Simulation summary

Ru3Ti2As2 [R3m]
functional: r²SCAN+SOC
remark: The undoped crystal's own electrons and holes change the coefficient by 10 μV/K or more up to 10¹⁸ per cm³ at 600 K and up to 10¹⁹ at 900 K, and the second set's often at heavier doping and lower temperature too. Those values hang on the gap, and on giving electrons and holes the same relaxation time. r2SCAN usually makes a gap too narrow. HSE06 gives these bands a gap of 0.86 eV
undoped a-axis Seebeck coefficient at 300 K: 376 μV/K
undoped a-axis Seebeck coefficient at 600 K: 220 μV/K
undoped a-axis Seebeck coefficient at 900 K: 214 μV/K
intrinsic Seebeck coefficient along the c axis at 300 K: -333 μV/K
intrinsic Seebeck coefficient along the c axis at 600 K: -130 μV/K
intrinsic Seebeck coefficient along the c axis at 900 K: -14 μV/K

Sb2Te3 [P-3m1]
functional: HSE06+SOC
undoped a-axis Seebeck coefficient at 300 K: -85 μV/K
undoped a-axis Seebeck coefficient at 600 K: -58 μV/K
undoped a-axis Seebeck coefficient at 900 K: -43 μV/K
intrinsic Seebeck coefficient along the c axis at 300 K: 356 μV/K
intrinsic Seebeck coefficient along the c axis at 600 K: 297 μV/K
intrinsic Seebeck coefficient along the c axis at 900 K: 224 μV/K

Bi3O5 [P-1]
functional: r²SCAN+SOC
remark: The undoped crystal's own electrons and holes change the coefficient by 10 μV/K or more up to 10¹⁸ per cm³ at 900 K, and the second set's often at heavier doping and lower temperature too. Those values hang on the gap, and on giving electrons and holes the same relaxation time. r2SCAN usually makes a gap too narrow. HSE06 gives these bands a gap of 2.10 eV
intrinsic Seebeck coefficient at 900 K: -358 μV/K

NdPt3B [P4mm]
functional: r²SCAN+SOC
remark: The undoped crystal's own electrons and holes change the coefficient by 10 μV/K or more up to 10²¹ per cm³ at 300 K, up to 10²¹ at 600 K and up to 10²¹ at 900 K, and the second set's often at heavier doping and lower temperature too. Those values, of which some even have their sign reversed, hang on the overlap, and on giving electrons and holes the same relaxation time. r2SCAN can close a real gap. In the DFT code and without spin-orbit coupling, HSE06 gives these bands no gap
undoped a-axis Seebeck coefficient at 300 K: 0 μV/K
undoped a-axis Seebeck coefficient at 600 K: 0 μV/K
undoped a-axis Seebeck coefficient at 900 K: 1 μV/K
intrinsic Seebeck coefficient along the c axis at 300 K: -5 μV/K
intrinsic Seebeck coefficient along the c axis at 600 K: -10 μV/K
intrinsic Seebeck coefficient along the c axis at 900 K: -13 μV/K

costibite cobalt sulfoantimonide
functional: r²SCAN+SOC
remark: The undoped crystal's own electrons and holes change the coefficient by 10 μV/K or more up to 10²⁰ per cm³ at 300 K, up to 10²⁰ at 600 K and up to 10²⁰ at 900 K, and the second set's often at heavier doping and lower temperature too. Those values, of which some even have their sign reversed, hang on the overlap, and on giving electrons and holes the same relaxation time. r2SCAN can close a real gap. HSE06 gives these bands a gap of 0.58 eV
intrinsic Seebeck coefficient at 300 K: 21 μV/K
intrinsic Seebeck coefficient at 600 K: 8 μV/K
intrinsic Seebeck coefficient at 900 K: -8 μV/K

HgCdSeS [R3m]
functional: r²SCAN+SOC
remark: The undoped crystal's own electrons and holes change the coefficient by 10 μV/K or more up to 10¹⁸ per cm³ at 300 K, up to 10¹⁹ at 600 K and up to 10²⁰ at 900 K, and the second set's often at heavier doping and lower temperature too. Those values, of which some even have their sign reversed, hang on the gap, and on giving electrons and holes the same relaxation time. r2SCAN usually makes a gap too narrow. HSE06 gives these bands a gap of 0.58 eV
intrinsic Seebeck coefficient at 300 K: -194 μV/K
intrinsic Seebeck coefficient at 600 K: -121 μV/K
intrinsic Seebeck coefficient at 900 K: -98 μV/K

InMo3Se3 [P63/m]
functional: r²SCAN+SOC
remark: The undoped crystal's own electrons and holes change the coefficient by 10 μV/K or more up to 10²⁰ per cm³ at 300 K, up to 10²⁰ at 600 K and up to 10²⁰ at 900 K, and the second set's often at heavier doping and lower temperature too. Those values, of which some even have their sign reversed, hang on the overlap, and on giving electrons and holes the same relaxation time. r2SCAN can close a real gap. HSE06 gives these bands no gap
intrinsic Seebeck coefficient at 900 K: -3 μV/K

copper cadmium germanium selenide [Pc]
functional: r²SCAN+SOC
remark: The undoped crystal's own electrons and holes change the coefficient by 10 μV/K or more up to 10¹⁸ per cm³ at 300 K, up to 10¹⁹ at 600 K and up to 10²⁰ at 900 K, and the second set's often at heavier doping and lower temperature too. Those values, of which some even have their sign reversed, hang on the gap, and on giving electrons and holes the same relaxation time. r2SCAN usually makes a gap too narrow. HSE06 gives these bands a gap of 0.85 eV
intrinsic Seebeck coefficient at 300 K: -249 μV/K
intrinsic Seebeck coefficient at 600 K: -147 μV/K
intrinsic Seebeck coefficient at 900 K: -122 μV/K

half-Heusler RhTiSb
functional: r²SCAN+SOC
remark: The undoped crystal's own electrons and holes change the coefficient by 10 μV/K or more up to 10¹⁹ per cm³ at 900 K, and the second set's often at heavier doping and lower temperature too. Those values hang on the gap, and on giving electrons and holes the same relaxation time
intrinsic Seebeck coefficient at 600 K: -88 μV/K
intrinsic Seebeck coefficient at 900 K: 57 μV/K

CdAg2SiTeS3 [Cm]
functional: r²SCAN+SOC
remark: The undoped crystal's own electrons and holes change the coefficient by 10 μV/K or more up to 10¹⁸ per cm³ at 900 K, and the second set's often at heavier doping and lower temperature too. Those values hang on the gap, and on giving electrons and holes the same relaxation time. r2SCAN usually makes a gap too narrow. HSE06 gives these bands a gap of 1.49 eV
intrinsic Seebeck coefficient at 600 K: -494 μV/K
intrinsic Seebeck coefficient at 900 K: -334 μV/K

TiPdGe [Pnma]
functional: r²SCAN+SOC
remark: The undoped crystal's own electrons and holes change the coefficient by 10 μV/K or more up to 10²⁰ per cm³ at 300 K, up to 10²¹ at 600 K and up to 10²¹ at 900 K, and the second set's often at heavier doping and lower temperature too. Those values hang on the overlap, and on giving electrons and holes the same relaxation time. HSE06 gives these bands no gap
undoped a-axis Seebeck coefficient at 300 K: 61 μV/K
undoped a-axis Seebeck coefficient at 600 K: 58 μV/K
undoped a-axis Seebeck coefficient at 900 K: 42 μV/K
intrinsic Seebeck coefficient along the b axis at 300 K: -7 μV/K
intrinsic Seebeck coefficient along the b axis at 600 K: -3 μV/K
intrinsic Seebeck coefficient along the b axis at 900 K: 15 μV/K

tantalum monoarsenide [I41md]
functional: r²SCAN+SOC
remark: The undoped crystal's own electrons and holes change the coefficient by 10 μV/K or more up to 10²⁰ per cm³ at 300 K, up to 10²⁰ at 600 K and up to 10²¹ at 900 K, and the second set's often at heavier doping and lower temperature too. Those values, of which some even have their sign reversed, hang on the overlap, and on giving electrons and holes the same relaxation time. r2SCAN can close a real gap. HSE06 gives these bands no gap
undoped a-axis Seebeck coefficient at 300 K: 12 μV/K
undoped a-axis Seebeck coefficient at 600 K: -9 μV/K
undoped a-axis Seebeck coefficient at 900 K: -15 μV/K
intrinsic Seebeck coefficient along the c axis at 300 K: -33 μV/K
intrinsic Seebeck coefficient along the c axis at 600 K: -57 μV/K
intrinsic Seebeck coefficient along the c axis at 900 K: -57 μV/K

Ag2Ba2SbP [P-6m2]
functional: HSE06+SOC
undoped a-axis Seebeck coefficient at 300 K: 240 μV/K
undoped a-axis Seebeck coefficient at 600 K: 100 μV/K
undoped a-axis Seebeck coefficient at 900 K: 65 μV/K
intrinsic Seebeck coefficient along the c axis at 600 K: -61 μV/K
intrinsic Seebeck coefficient along the c axis at 900 K: -71 μV/K

Mg2ZnP2 [P3m1]
functional: r²SCAN+SOC
undoped a-axis Seebeck coefficient at 900 K: -556 μV/K
intrinsic Seebeck coefficient along the c axis at 900 K: -91 μV/K

PbUO4 [Pbcm]
functional: r²SCAN+SOC
undoped a-axis Seebeck coefficient at 900 K: 819 μV/K
intrinsic Seebeck coefficient along the b axis at 900 K: 788 μV/K
intrinsic Seebeck coefficient along the c axis at 900 K: 684 μV/K

ordered Sr0.5Ca1.5Sn [Pmc21]
functional: r²SCAN+SOC
remark: The undoped crystal's own electrons and holes change the coefficient by 10 μV/K or more up to 10¹⁸ per cm³ at 600 K and up to 10¹⁹ at 900 K, and the second set's often at heavier doping and lower temperature too. Those values, of which some even have their sign reversed, hang on the gap, and on giving electrons and holes the same relaxation time. r2SCAN usually makes a gap too narrow. HSE06 gives these bands a gap of 0.57 eV
intrinsic Seebeck coefficient at 300 K: -258 μV/K
intrinsic Seebeck coefficient at 600 K: -160 μV/K
intrinsic Seebeck coefficient at 900 K: -147 μV/K

Bi2Pb2Se5 [P-3m1]
functional: HSE06+SOC
undoped a-axis Seebeck coefficient at 300 K: -172 μV/K
intrinsic Seebeck coefficient along the c axis at 300 K: 6 μV/K
intrinsic Seebeck coefficient along the c axis at 600 K: 272 μV/K
intrinsic Seebeck coefficient along the c axis at 900 K: 350 μV/K

GaCdSbTe [R3m]
functional: HSE06+SOC
undoped a-axis Seebeck coefficient at 300 K: -421 μV/K
undoped a-axis Seebeck coefficient at 600 K: -272 μV/K
undoped a-axis Seebeck coefficient at 900 K: -206 μV/K
intrinsic Seebeck coefficient along the c axis at 300 K: -623 μV/K
intrinsic Seebeck coefficient along the c axis at 600 K: -273 μV/K
intrinsic Seebeck coefficient along the c axis at 900 K: -139 μV/K

InMg2AgSe4 [Cm]
functional: HSE06+SOC
intrinsic Seebeck coefficient at 600 K: -613 μV/K
intrinsic Seebeck coefficient at 900 K: -417 μV/K

copper magnesium tin sulfide [I-42m]
functional: r²SCAN+SOC
remark: The undoped crystal's own electrons and holes change the coefficient by 10 μV/K or more up to 10¹⁸ per cm³ at 600 K and up to 10¹⁹ at 900 K, and the second set's often at heavier doping and lower temperature too. Those values, of which some even have their sign reversed, hang on the gap, and on giving electrons and holes the same relaxation time. r2SCAN usually makes a gap too narrow. HSE06 gives these bands a gap of 1.47 eV
undoped a-axis Seebeck coefficient at 300 K: -669 μV/K
undoped a-axis Seebeck coefficient at 600 K: -306 μV/K
undoped a-axis Seebeck coefficient at 900 K: -190 μV/K
intrinsic Seebeck coefficient along the c axis at 300 K: -817 μV/K
intrinsic Seebeck coefficient along the c axis at 600 K: -380 μV/K
intrinsic Seebeck coefficient along the c axis at 900 K: -248 μV/K

BiInSe3 [R3m]
functional: HSE06+SOC
undoped a-axis Seebeck coefficient at 600 K: -174 μV/K
undoped a-axis Seebeck coefficient at 900 K: -142 μV/K
intrinsic Seebeck coefficient along the c axis at 300 K: 185 μV/K
intrinsic Seebeck coefficient along the c axis at 600 K: 174 μV/K
intrinsic Seebeck coefficient along the c axis at 900 K: 173 μV/K

Sb3AsS6 [Pmc21]
functional: r²SCAN+SOC
remark: The undoped crystal's own electrons and holes change the coefficient by 10 μV/K or more up to 10¹⁸ per cm³ at 900 K, and the second set's often at heavier doping and lower temperature too. Those values hang on the gap, and on giving electrons and holes the same relaxation time. r2SCAN usually makes a gap too narrow. HSE06 gives these bands a gap of 1.42 eV
intrinsic Seebeck coefficient at 600 K: -532 μV/K
intrinsic Seebeck coefficient at 900 K: -371 μV/K

ordered Cd0.5Zn0.5Te [Cm]
functional: HSE06+SOC
intrinsic Seebeck coefficient at 900 K: -610 μV/K

SnZnCa [P63mc]
functional: r²SCAN+SOC
remark: The undoped crystal's own electrons and holes change the coefficient by 10 μV/K or more up to 10²⁰ per cm³ at 300 K, up to 10²⁰ at 600 K and up to 10²⁰ at 900 K, and the second set's often at heavier doping and lower temperature too. Those values, of which some even have their sign reversed, hang on the overlap, and on giving electrons and holes the same relaxation time. r2SCAN can close a real gap
intrinsic Seebeck coefficient at 300 K: -17 μV/K
intrinsic Seebeck coefficient at 600 K: -30 μV/K
intrinsic Seebeck coefficient at 900 K: -37 μV/K